{"compound": "tetragonal Nb2Ru5SnB2", "space_group": "P4/mbm", "method": "r²SCAN", "field gradient Vzz (B) [×10²¹ V/m²]": 0.23, "field gradient's asymmetry (B)": 0.29, "quadrupole coupling size (B) [MHz]": 0.230, "highest NQR line (B) [MHz]": 0.117}
{"compound": "interface between ScPd and GaN(000-1)", "method": "r2SCAN with HSE06 band edges", "remark": "this method failed its lab check", "electron barrier [eV]": 0.96, "hole barrier [eV]": 2.19}
{"compound": "rhombohedral Bi3InS6", "space_group": "R3m", "method": "HSE", "theoretical least direct gap [eV]": 1.45, "theoretical band gap with spin-orbit coupling [eV]": 0.81}
{"compound": "hexagonal Mg7Ga3", "space_group": "P63mc", "method": "r²SCAN", "ratio of the second-greatest to the greatest of the three principal plasma energies": 0.87, "share of sunlight that a flat surface absorbs [%]": 21, "transmittance of daylight through a film 10 nm thick [%]": 18, "plasmonic quality −ε1/ε2 at 300 nm": 2.45, "reflectance at 300 nm [%]": 79, "contrast of the reflectance between polarisations at 300 nm [points]": 2}
{"compound": "rhombohedral KClF6", "space_group": "R-3", "method": "r²SCAN", "hole mass (in the ab plane) [m_e]": 9.4, "hole mass (along c) [m_e]": 4.1}
{"compound": "cubic MnCr2Te4", "space_group": "Fd-3m", "method": "r2SCAN+rVV10", "field gradient's asymmetry (Te)": 0.00}
{"compound": "a-Bi27.1Al8.2Si3.9O60.8", "method": "r2SCAN+rVV10", "remark": "a learned potential made the glass", "electronic dielectric constant": 4.53, "static dielectric constant": 21.3}
{"compound": "Ta7Al6", "space_group": "R-3m", "method": "r²SCAN", "states at Fermi level with spin-orbit coupling [per eV per atom]": 0.61, "cohesive energy with spin-orbit coupling [eV/atom]": 5.96}
{"compound": "rhombohedral Co4GaGe3", "space_group": "R3", "method": "r²SCAN", "resistivity times mean free path along worst axis [×10⁻¹⁶ Ω m²]": 33.8, "spin polarisation of current [%]": 100}
{"compound": "zinc-blende BeS", "space_group": "F-43m", "experiment": "formation enthalpy -238 kJ/mol (298 K)", "method": "r²SCAN", "energy of formation [eV/atom]": -1.22}
{"compound": "Be3B2O3N2", "space_group": "R3m", "method": "HSE", "theoretical least direct gap [eV]": 8.25}
{"compound": "tetragonal Tl2MoBr6", "space_group": "I4/m", "method": "r2SCAN+U+rVV10", "band centre from the valence band top (filled shells, Br 4p) [eV]": -1.92}
{"compound": "black P", "space_group": "Cmce", "method": "HSE06 with spin–orbit coupling", "undoped Seebeck coefficient with scattering by density of states (300 K) [μV/K]": -108, "undoped Seebeck coefficient with scattering by density of states (600 K) [μV/K]": 18, "undoped Seebeck coefficient with scattering by density of states (900 K) [μV/K]": 80}
{"compound": "trigonal LaScNpO6", "space_group": "P-31c", "method": "r²SCAN", "sizes of spin moments (with spin-orbit coupling, Np) [μB]": 0.93, "net spin moment (with spin-orbit coupling) [μB per formula unit]": 0.94}
{"compound": "film of Ta2Se3(10-1) on rhombohedral InSe(0001)", "method": "r2SCAN+rVV10", "shortest distance across [Å]": 3.39, "interface dipole [eV]": 0.05}
{"compound": "monoclinic Ta2IrTe6", "space_group": "C2/m", "method": "r2SCAN+rVV10", "permittivity at 633 nm (ε1)": 4.8, "permittivity at 633 nm (ε2)": 7.0}